First-principles data

With mBEEF, we obtain for the strontium zinc germanide Sr<sub>2</sub>ZnGe<sub>3</sub> (Cm) a density of states within about 0.2 eV of the Fermi energy of 0.169 states/eV per atom.

Calculations on the yttrium palladium aluminum silicide Y<sub>3</sub>PdAl<sub>3</sub>Si<sub>2</sub> (P-62m) with r²SCAN yield an Y 4d orbital occupancy per atom of 2.2, an E<sub>F</sub>-referenced center of mass of the occupied Y 4d partial DOS of -2.67 eV, a Pd 4d orbital occupancy per atom of 9.2, an E<sub>F</sub>-referenced center of mass of the occupied Pd 4d partial DOS of -4.21 eV, an Al 3p orbital occupancy per atom of 2.2 and an E<sub>F</sub>-referenced center of mass of the occupied Al 3p partial DOS of -3.53 eV.

With r²SCAN+rVV10, we obtain for the scandium gallium telluride Sc<sub>6</sub>GaTe<sub>5</sub> (C2/m) a C<sub>44</sub> of 52.5 GPa, a C<sub>55</sub> of 51.5 GPa, a C<sub>66</sub> of 40.2 GPa, a C<sub>15</sub> of -13.8 GPa, a C<sub>25</sub> of 14.9 GPa and a C<sub>35</sub> of 1.2 GPa.

With r²SCAN, we obtain for the lanthanum ruthenium iridium phosphide LaRuIrP<sub>2</sub> (I-4m2) a La 5d contribution to N(E<sub>F</sub>) in states per eV per La atom of 0.50, a La 4f contribution to N(E<sub>F</sub>) in states per eV per La atom of 0.12, a Ru 4d contribution to N(E<sub>F</sub>) in states per eV per Ru atom of 0.32, an Ir 5d contribution to N(E<sub>F</sub>) in states per eV per Ir atom of 0.20 and a P 3p contribution to N(E<sub>F</sub>) in states per eV per P atom of 0.16.

Calculations on Sc<sub>3</sub>ZrNi<sub>2</sub> intermetallic (P4/mmm) with GGA-PBEsol yield a volume per atom of 17.7 Å^3/atom.

Calculations on TiMoF6 (C2/m) with r²SCAN+U yield a mean Ti spin moment together with the spin it induces in its surroundings of 1 Bohr magnetons and a mean Mo spin moment together with the spin it induces in its surroundings of 3 Bohr magnetons.

With r²SCAN, we obtain for Sc<sub>4</sub>AsTe<sub>3</sub> (I4/mmm) a DOS at E<sub>F</sub> with SOC of 0.49 per eV per atom.

With r²SCAN, we obtain for the strontium ruthenium aluminum boride SrRu<sub>2</sub>Al<sub>2</sub>B (P4/mmm) a K<sub>0</sub> of 114 GPa.

With r²SCAN shifted to the HSE06 gap, we obtain for K3InPu2O9 (P-3m1) a calculated onset energy in excess of the band gap E<sub>g</sub> of 0.33 eV, a direct absorption onset at α = 10 μm⁻¹ of 2.77 eV, a direct optical absorption coefficient α at λ = 589 nm of 0.00 per μm and an ideal PCE at 0.5 μm absorber thickness (direct transitions only) of 7.6 %.

Calculations on the magnesium mercury selenide Mg<sub>3</sub>HgSe<sub>4</sub> (P-43m) with Boltzmann equation in r²SCAN+rVV10 yield a coherence fraction κ<sub>C</sub>/(κ<sub>P</sub> + κ<sub>C</sub>) at room temperature from r2SCAN BTE calculations of 3.76 %, a κ<sub>L</sub> anisotropy (max/min) at room temperature from the r²SCAN phonon BTE of 1.00, a lattice thermal conductivity along the least conductive direction at room temperature (BTE, r2SCAN) of 3.09 W/m-K, a mean fractional phonon linewidth at room temperature from r²SCAN Boltzmann transport calculations of 1.80 % and an average lattice thermal conductivity at room temperature (r2SCAN+rVV10) of 3.09 W/m-K.

With r²SCAN, we obtain for Al<sub>2</sub>SrSb<sub>2</sub>O<sub>7</sub> (R32) a distance to the convex hull of 25 meV per atom, an E<sub>coh</sub> of 5.36 eV/atom, a ρ<sub>calc</sub> of 4.26 g/cm^3 and a ΔE<sub>f</sub> with SOC of -2.526 eV/atom.

With rev-vdW-DF2, we obtain for Pt<sub>3</sub>S<sub>4</sub>Se<sub>2</sub> (P3m1) a lowest q = 0 optical phonon frequency ν<sub>opt</sub> (minus sign if imaginary) of 29.52 cm⁻¹.